Computed values

TiMoNb3Ru5 (space group Pm); DFT-PBE; cell volume 155.1 Å³; number of formula units Z 1
LaVS4 (space group I4_1/a); DFT (r2SCAN); cell volume 570.7 Å³; number of atoms in the cell 24
Ir7Ga (space group Fm-3m); DFT (r2SCAN); cell volume 453.7 Å³; number of formula units Z 4
Mn3FeGe2 (space group Amm2); DFT (r2SCAN); cell volume (Z = 2) 166.8 Å³